Computed values

Compound  Space group  Theory  Absorption cross section per unit volume of a small sphere in water from 400 to 700 nm [μm²/μm³]  Absorption cross section per unit volume of a small sphere in water from 700 to 1350 nm [μm²/μm³]
Ba2Zn4AlGe3  P-4m2  DFT-r2SCAN  11  7.0
Sr2Pt2In3  C2/m  DFT-r2SCAN  23  6.2
PdAs3  Im-3  DFT-r2SCAN  14  5.1
BiSb3  Pmm2  r2SCAN+rVV10  6.4  1.6
Sc2Po3  C2/m  r2SCAN+rVV10  13  1.9
TiPdPtZn  I-4m2  DFT-r2SCAN  11  4.2
YPd14Bi  P4/mmm  DFT-r2SCAN  18  4.3
BaPtAgIn  R3m  DFT-r2SCAN  31  6.9
B2 TmMg  Pm-3m  DFT-r2SCAN  19  6.4
Ba2Rh2Zn  Immm  DFT-r2SCAN  16  5.6
Cu2SnS3  Cmc2_1  DFT-r2SCAN  10  3.7
Hf3Pd12Bi  P4/mmm  DFT-r2SCAN  8.2  3.1
Y3Mg2Zr2  Cmmm  DFT-r2SCAN  17  5.2
L12 ScPt3  Pm-3m  DFT-r2SCAN  6.8  4.5
La2MgIrO6  R-3  DFT-r2SCAN  2.3  0.23
Ag2ZnAlSe4  I-4  r2SCAN+rVV10  2.8  14
CuRh2O4  Fd-3m  r2SCAN+U  8.4  7.0
SrInSi  P6_3/mmc  DFT-r2SCAN  13  5.7
CaPdAl2  Cmcm  DFT-r2SCAN  21  6.7
Ca3Pd8Cu  R3m  DFT-r2SCAN  22  4.9
TaNi4Au  F-43m  DFT-r2SCAN  13  3.4
Sr2Ir3CuGa4  P-4m2  DFT-r2SCAN  19  5.2
HfTi5C4  C2/m  DFT-r2SCAN  15  6.1
Sc6Ge2PSe3  C2/m  DFT-r2SCAN  16  5.4